orthorhombic CuSe$_{3}$Br (Pmna); r²SCAN; electron density of states mass: 1.7 m_e; effective density of conduction states at 300 K: 5.7e+19 per cm³; distance to the next conduction band: 0.00 eV; hole mass: 2.0 m_e; hole density of states mass: 2.3 m_e; effective density of valence states at 300 K: 8.5e+19 per cm³
orthorhombic KCuPO$_{4}$ (Pbca); r²SCAN; electron density of states mass: 8.6 m_e; effective density of conduction states at 300 K: 6.3e+20 per cm³; distance to the next conduction band of its spin: 0.00 eV; hole mass: 16 m_e; hole density of states mass: 17 m_e; effective density of valence states at 300 K: 1.7e+21 per cm³
MgCdP2O7 (C2); r²SCAN; electron density of states mass: 0.51 m_e; effective density of conduction states at 300 K: 9.1e+18 per cm³; distance to the next conduction band: 4.12 eV; hole mass: 2.2 m_e; hole density of states mass: 2.6 m_e; effective density of valence states at 300 K: 1e+20 per cm³
triclinic CaAuF$_{6}$ (P$\bar{1}$); r²SCAN; electron density of states mass: 14 m_e; effective density of conduction states at 300 K: 1.3e+21 per cm³; distance to the next conduction band of its spin: 0.40 eV; hole mass: 2.6 m_e; hole density of states mass: 11 m_e; effective density of valence states at 300 K: 8.6e+20 per cm³
tetragonal Ba$_{3}$Bi$_{2}$ (I$\bar{4}$2d); r2SCAN+rVV10; electron density of states mass: 0.16 m_e; effective density of conduction states at 300 K: 1.7e+18 per cm³; distance to the next conduction band: 0.50 eV; hole mass: 0.62 m_e; hole density of states mass: 0.93 m_e; effective density of valence states at 300 K: 2.2e+19 per cm³
orthorhombic SrZn$_{2}$O$_{3}$ (Immm); r²SCAN; electron density of states mass: 0.31 m_e; effective density of conduction states at 300 K: 4.2e+18 per cm³; distance to the next conduction band: 2.90 eV; hole mass: 1.2 m_e; hole density of states mass: 3.5 m_e; effective density of valence states at 300 K: 1.6e+20 per cm³
monoclinic Y$_{3}$Ag$_{4}$MnS$_{8}$ (C2/m); r²SCAN; electron density of states mass: 0.32 m_e; effective density of conduction states at 300 K: 4.5e+18 per cm³; distance to the next conduction band of its spin: 1.75 eV; distance to the conduction bottom of the other spin: 1.38 eV; hole mass: 0.71 m_e; hole density of states mass: 0.70 m_e
anatase (TiO$_{2}$); r²SCAN; electron density of states mass: 0.94 m_e; effective density of conduction states at 300 K: 2.3e+19 per cm³; distance to the next conduction band: 0.50 eV; hole mass: 1.7 m_e; hole density of states mass: 4.2 m_e; effective density of valence states at 300 K: 2.2e+20 per cm³ [experimental value: hole mass 0.8 m_e (anatase)]
trigonal Ba$_{3}$Po$_{2}$Se (P$\bar{3}$m1); r2SCAN+rVV10; electron density of states mass: 0.98 m_e; effective density of conduction states at 300 K: 2.4e+19 per cm³; distance to the next conduction band: 1.20 eV; hole mass: 0.67 m_e; hole density of states mass: 1.1 m_e; effective density of valence states at 300 K: 3e+19 per cm³
ScAsSe (Pnma); r²SCAN; electron density of states mass: 0.50 m_e; effective density of conduction states at 300 K: 8.9e+18 per cm³; distance to the next conduction band: 0.63 eV; hole mass: 0.40 m_e; hole density of states mass: 1.0 m_e; effective density of valence states at 300 K: 2.5e+19 per cm³
YTiF6 (Immm); r2SCAN+U; electron density of states mass: 4.0 m_e; effective density of conduction states at 300 K: 2e+20 per cm³; distance to the next conduction band of its spin: 0.00 eV; distance to the conduction bottom of the other spin: 0.62 eV; hole mass: 15 m_e; hole density of states mass: 8.9 m_e
Zr2N2Te (Immm); r²SCAN; electron density of states mass: 1.5 m_e; effective density of conduction states at 300 K: 4.5e+19 per cm³; distance to the next conduction band: 1.51 eV; hole mass: 0.74 m_e; hole density of states mass: 1.9 m_e; effective density of valence states at 300 K: 6.6e+19 per cm³
RbNaLiAs (R3m); r2SCAN+rVV10; electron density of states mass: 0.13 m_e; effective density of conduction states at 300 K: 1.2e+18 per cm³; distance to the next conduction band: 3.89 eV; hole mass: 1.1 m_e; hole density of states mass: 3.1 m_e; effective density of valence states at 300 K: 1.4e+20 per cm³
trigonal AgIn(BF$_{4}$)$_{2}$ (P$\bar{3}$); r²SCAN; electron density of states mass: 0.79 m_e; effective density of conduction states at 300 K: 1.7e+19 per cm³; distance to the next conduction band: 1.96 eV; hole density of states mass: 40 m_e; effective density of valence states at 300 K: 6.3e+21 per cm³; distance to the next valence band: 0.00 eV
tetragonal IrIn$_{2}$Ga (I4$_{1}$/amd); r²SCAN; electron density of states mass: 0.93 m_e; effective density of conduction states at 300 K: 2.3e+19 per cm³; distance to the next conduction band: 0.71 eV; hole mass: 0.22 m_e; hole density of states mass: 0.68 m_e; effective density of valence states at 300 K: 1.4e+19 per cm³
Cs2K5O2Br3 (I4/mmm); r2SCAN+rVV10; electron density of states mass: 0.40 m_e; effective density of conduction states at 300 K: 6.2e+18 per cm³; distance to the next conduction band: 0.51 eV; hole mass: 2.4 m_e; hole density of states mass: 5.7 m_e; effective density of valence states at 300 K: 3.4e+20 per cm³
monoclinic Sr$_{2}$ErPaBi$_{4}$ (P2/m); r2SCAN+rVV10; electron density of states mass: 2.9 m_e; effective density of conduction states at 300 K: 1.3e+20 per cm³; distance to the next conduction band: 0.01 eV; hole mass: 0.55 m_e; hole density of states mass: 0.92 m_e; effective density of valence states at 300 K: 2.2e+19 per cm³
2-MnP$_{4}$ (P$\bar{1}$); r²SCAN; electron density of states mass: 1.3 m_e; effective density of conduction states at 300 K: 3.7e+19 per cm³; distance to the next conduction band: 1.02 eV; hole mass: 1.5 m_e; hole density of states mass: 1.8 m_e; effective density of valence states at 300 K: 6.2e+19 per cm³
Ni(UO2)2(PO4)2·12H2O (P-1); r2SCAN+U+rVV10; electron density of states mass: 35 m_e; effective density of conduction states at 300 K: 5.2e+21 per cm³; distance to the next conduction band of its spin: 0.00 eV; distance to the conduction bottom of the other spin: 0.00 eV; hole density of states mass: 12 m_e; effective density of valence states at 300 K: 1.1e+21 per cm³
cubic Cs$_{2}$KGaH$_{6}$ (Fm$\bar{3}$m); r²SCAN; electron density of states mass: 0.37 m_e; effective density of conduction states at 300 K: 5.6e+18 per cm³; distance to the next conduction band: 3.69 eV; hole mass: 6.4 m_e; hole density of states mass: 21 m_e; effective density of valence states at 300 K: 2.5e+21 per cm³
Fr2MnI5 (I4mm); r2SCAN+U+rVV10; electron density of states mass: 2.0 m_e; effective density of conduction states at 300 K: 7.3e+19 per cm³; distance to the next conduction band of its spin: 3.64 eV; distance to the conduction bottom of the other spin: 2.76 eV; hole mass: 1.1 m_e; hole density of states mass: 3.5 m_e
tetragonal LiCaAl$_{3}$N$_{4}$ (I4$_{1}$/a); r²SCAN; electron density of states mass: 0.69 m_e; effective density of conduction states at 300 K: 1.4e+19 per cm³; distance to the next conduction band: 0.05 eV; hole mass: 1.6 m_e; hole density of states mass: 2.3 m_e; effective density of valence states at 300 K: 8.8e+19 per cm³
CsSrNp2O7 (P4/mmm); r²SCAN; electron density of states mass: 4.7 m_e; effective density of conduction states at 300 K: 2.6e+20 per cm³; distance to the next conduction band of its spin: 0.00 eV; distance to the conduction bottom of the other spin: 0.22 eV; hole mass: 3.1 m_e; hole density of states mass: 3.4 m_e
tetragonal Ba$_{2}$ScMoO$_{6}$ (I4/mmm); r2SCAN+U; electron density of states mass: 2.6 m_e; effective density of conduction states at 300 K: 1e+20 per cm³; distance to the next conduction band of its spin: 0.03 eV; hole mass: 5.7 m_e; hole density of states mass: 8.0 m_e; effective density of valence states at 300 K: 5.7e+20 per cm³